Calculated properties

## Si-I, nearest-neighbor V(Si)–Ga(Si) pair
DFT-HSE06 results
E_b for (Ga(Si)–V(Si))• formed from Ga(Si)′ + V(Si)•• (positive means attraction): 1.61 eV
E_b for (Ga(Si)–V(Si))× formed from Ga(Si)′ + V(Si)• (positive means attraction): 1.45 eV
E_b for (Ga(Si)–V(Si))′ formed from Ga(Si)′ + V(Si)× (positive means attraction): 0.96 eV

## cubic Sc₂O₃ (space group Ia-3), nearest-neighbor V(Sc)–Mg(Sc) pair
DFT-HSE06 results
remark: the host may rearrange around v_Sc(+1)
E_b for (Mg(Sc)–V(Sc))× formed from Mg(Sc)′ + V(Sc)• (positive means attraction): 0.82 eV

## hexagonal La₂O₃, nearest-neighbor Zr(La)–Sr(La) pair
PBE0 results
remark: the host may rearrange around Sr_La–Zr_La(+1)
E_b for (Sr(La)–Zr(La))• formed from Sr(La)× + Zr(La)• (positive means attraction): 0.48 eV

## cubic ZnS, nearest-neighbor V(S)–Na(Zn) pair
DFT-HSE06 results
E_b for p-type limit, E_F = E_v (positive means attraction): 1.41 eV
E_b for E_F = E_v + E_g/2 (positive means attraction): 1.28 eV
E_b for n-type limit, E_F = E_c (positive means attraction): 0.33 eV
E_b for neutral defects (positive means attraction): 2.43 eV

## ordered Hf₀.₅Zr₀.₅O₂ (space group Pc), nearest-neighbor Ta(Hf)–Al(Hf) pair, atomically ordered alloy
DFT-HSE06 results
remark: the host may rearrange around Al_Hf–Ta_Hf(+2); the host may rearrange around Al_Hf(+1)
E_b for (Al(Hf)–Ta(Hf))•• formed from Al(Hf)• + Ta(Hf)• (positive means attraction): 0.14 eV

## wurtzite ZnO, nearest-neighbor Na(Zn)–N(O) pair
DFT-r2SCAN results
remark: a level of Na_Zn may be missing
E_b for (N(O)–Na(Zn))′ formed from N(O)× + Na(Zn)′ (positive means attraction): 0.20 eV

## low quartz (SiO₂), nearest-neighbor Hᵢ–V(Si) pair
DFT-r2SCAN results
remark: v_Si(-3) may not be converged
E_b for (V(Si)–Hᵢ)′′ formed from V(Si)′′′ + Hᵢ• (positive means attraction): 5.47 eV

## monoclinic ZrO₂ (space group P2₁/c), nearest-neighbor V(Zr)–Nb(Zr) pair
DFT-HSE06 results
remark: the host may rearrange around Nb_Zr–v_Zr(0); the host may rearrange around v_Zr(0); v_Zr can rearrange into a lower defect
E_b for neutral defects (positive means attraction): 2.40 eV